Calculated properties

* GaMoO$_4$F (P4/nmm), at a pressure of 4 GPa: HSE06 hybrid DFT lowest q = 0 optical phonon frequency ν$_{opt}$ (minus sign if imaginary) -91.54 cm-1
* Ti3IrRh2 (P4/mmm): PET-OMat-S (machine-learned potential) lowest q = 0 optical phonon frequency ν$_{opt}$ (minus sign if imaginary) 60.74 cm-1